First-principles data

Tl<sub>2</sub>InGaSe<sub>4</sub> (I-4, #82) by r²SCAN+rVV10 shifted to the HSE06 gap -> zero-frequency electronic refractive index 2.79, high-frequency dielectric constant 7.80, n(589 nm) 3.17, birefringence Δn at long wavelengths 0.396, birefringence at 589 nm 0.531, direct absorption onset at α = 1 μm⁻¹ 2.60 eV